Computed values

We ran r2SCAN meta-GGA on ZrPt (space group Cmcm) and found that its ε2 at 0.5 eV excluding the intraband (Drude) term is 55, its ε2 at 0.75 eV excluding the intraband (Drude) term is 54, its ε2 at 1 eV excluding the intraband (Drude) term is 43, its ε2 at 1.25 eV excluding the intraband (Drude) term is 30, its ε2 at 1.5 eV excluding the intraband (Drude) term is 24 and its ε2 at 2 eV excluding the intraband (Drude) term is 16.

We ran r2SCAN+rVV10 on AgCuAs2Se4 (space group No. 42) and found that its ε2 at 0.5 eV excluding the intraband (Drude) term is 114, its ε2 at 0.75 eV excluding the intraband (Drude) term is 84, its ε2 at 1 eV excluding the intraband (Drude) term is 54, its ε2 at 1.25 eV excluding the intraband (Drude) term is 31, its ε2 at 1.5 eV excluding the intraband (Drude) term is 21 and its ε2 at 2 eV excluding the intraband (Drude) term is 13.

When Mg3HfIr4 (space group P4/mmm) is calculated with r2SCAN meta-GGA, the ε2 at 3 eV excluding the intraband (Drude) term is 11 and the ε2 at 5 eV excluding the intraband (Drude) term is 10.

We ran r2SCAN meta-GGA on Ca2TiPt4Si3 (space group No. 115) and found that its ε2 at 3 eV excluding the intraband (Drude) term is 11 and its ε2 at 5 eV excluding the intraband (Drude) term is 8.2.

We ran r2SCAN meta-GGA on Mn5Co (space group No. 123) and found that its ε2 at 0.5 eV excluding the intraband (Drude) term is 40, its ε2 at 0.75 eV excluding the intraband (Drude) term is 34, its ε2 at 1 eV excluding the intraband (Drude) term is 27, its ε2 at 1.25 eV excluding the intraband (Drude) term is 18, its ε2 at 1.5 eV excluding the intraband (Drude) term is 15 and its ε2 at 2 eV excluding the intraband (Drude) term is 17.

We ran r2SCAN meta-GGA on Rh3Pd2 (space group No. 166) and found that its ε2 at 3 eV excluding the intraband (Drude) term is 14 and its ε2 at 5 eV excluding the intraband (Drude) term is 3.8.

We ran r2SCAN+U on BaCu3Rh4O12 (space group No. 204) and found that its ε2 at 3 eV excluding the intraband (Drude) term is 8.4 and its ε2 at 5 eV excluding the intraband (Drude) term is 5.3.

We ran r2SCAN meta-GGA on AuSbO3 (space group No. 12) and found that its ε2 at 3 eV excluding the intraband (Drude) term is 0.42 and its ε2 at 5 eV excluding the intraband (Drude) term is 4.6.

When Zr3S (space group No. 63) is calculated with r2SCAN meta-GGA, the ε2 at 3 eV excluding the intraband (Drude) term is 15 and the ε2 at 5 eV excluding the intraband (Drude) term is 9.1.

We ran r2SCAN meta-GGA on Sr2PdGa7 (space group No. 115) and found that its ε2 at 0.5 eV excluding the intraband (Drude) term is 52, its ε2 at 0.75 eV excluding the intraband (Drude) term is 45, its ε2 at 1 eV excluding the intraband (Drude) term is 23, its ε2 at 1.25 eV excluding the intraband (Drude) term is 19, its ε2 at 1.5 eV excluding the intraband (Drude) term is 16 and its ε2 at 2 eV excluding the intraband (Drude) term is 26.

We ran r2SCAN meta-GGA on MgSn4 (space group No. 139) and found that its ε2 at 3 eV excluding the intraband (Drude) term is 19 and its ε2 at 5 eV excluding the intraband (Drude) term is 4.3.

When Sr2Au4Zn3Ge (space group No. 115) is calculated with r2SCAN meta-GGA, the ε2 at 3 eV excluding the intraband (Drude) term is 4.9 and the ε2 at 5 eV excluding the intraband (Drude) term is 4.9.